Calculated properties

Calculations on tetragonal ordered Mg0.8Zn0.2S0.8Te0.2 (I-4, no. 82) with B3LYP (remark: doubtful: it includes the strain energy of another functional's geometry) yield a mixing energy relative to Zn5S4Te and Mg5S4Te in the I-4 structure of 17.81 meV atom⁻¹.